trigonal ZrS₂(0001)/TiO₂(101) [I4₁/amd] heterojunction by r2SCAN+rVV10 with HSE06 band edges => valence offset (film less substrate) 1.60 eV, conduction offset (film less substrate) -0.317 eV
Pmn21 Cu2ZnSiS4(010) on Fm-3m LiI(111) by r2SCAN+rVV10 with HSE06 band edges => valence offset (film less substrate) 0.213 eV, conduction offset (film less substrate) -2.05 eV
cubic CoO(100)/cubic CoCr₂O₄(100) heterojunction by r2SCAN+rVV10 with HSE06 band edges => valence offset (film less substrate) 0.348 eV, conduction offset (film less substrate) 0.107 eV
SiO₂(101) [P4₃2₁2]/cubic MgSe(100) heterojunction by r2SCAN+rVV10 with HSE06 band edges => valence offset (film less substrate) -3.04 eV, conduction offset (film less substrate) 2.02 eV
orthorhombic CaBr₂(100)/cubic InP(110) heterojunction, coincidence cell 3 by r2SCAN+rVV10 with HSE06 band edges => valence offset (film less substrate) -2.03 eV, conduction offset (film less substrate) 2.47 eV
cubic CaF₂(110)/cubic La₂Hf₂O₇(110) heterojunction by r2SCAN+rVV10 with HSE06 band edges => valence offset (film less substrate) -2.38 eV, conduction offset (film less substrate) 1.21 eV
tetragonal Cu₂CdGeSe₄(001)/tetragonal Si₃Ge(110) [diamond structure (100)] heterojunction by r2SCAN+rVV10 with HSE06 band edges => valence offset (film less substrate) -0.43 eV, conduction offset (film less substrate) -0.43 eV
tetragonal AgAlS₂(103)/tetragonal CuAlSe₂(103) heterojunction, coincidence cell 2 by r2SCAN+rVV10 (remark: not checked against measurements) => valence offset (film less substrate) -1.18 eV, conduction offset (film less substrate) -0.18 eV
cubic Si(110)/tetragonal InGaP₂(112) [zincblende (110)] heterojunction, coincidence cell 2 by r2SCAN+rVV10 with dielectric-dependent hybrid r2SCAN band edges (remark: not checked against measurements) => valence offset (film less substrate) 0.14 eV, conduction offset (film less substrate) -0.65 eV
orthorhombic MgGeN₂(100)/rhombohedral RbLaO₂(0001) heterojunction by r2SCAN+rVV10 with HSE06 band edges => valence offset (film less substrate) -1.78 eV, conduction offset (film less substrate) -2.36 eV
Fm-3m MgSe(100) on F-43m GaP(100) by r2SCAN+rVV10 with HSE06 band edges => valence offset (film less substrate) -1.08 eV, conduction offset (film less substrate) -0.75 eV
tetragonal AgGaSe₂(103)/tetragonal AgAlSe₂(103) heterojunction, coincidence cell 4 by r2SCAN+rVV10 (remark: not checked against measurements) => valence offset (film less substrate) 0.24 eV, conduction offset (film less substrate) -0.72 eV
monoclinic HfSe₃(001)/rhombohedral La₂GeI₂(0001) heterojunction by r2SCAN+rVV10 with HSE06 band edges => valence offset (film less substrate) -0.62 eV, conduction offset (film less substrate) -0.43 eV
P4/nmm SnO(001) on P-4m2 Ga2AsP(100) [zincblende (110)] by r2SCAN+rVV10 with HSE06 band edges => valence offset (film less substrate) 0.171 eV, conduction offset (film less substrate) -1.35 eV
I-42d ZnSnP2(110) on P-4m2 AlInAs2(112) [zincblende (110)], fit 4 by DFT-HSE06 (remark: not checked against measurements) => valence offset (film less substrate) -0.19 eV, conduction offset (film less substrate) 0.12 eV
cubic ZnSe(110)/rhombohedral Ba₃V₂O₈(01-12) heterojunction by r2SCAN+rVV10 with HSE06 band edges => valence offset (film less substrate) 2.64 eV, conduction offset (film less substrate) -0.362 eV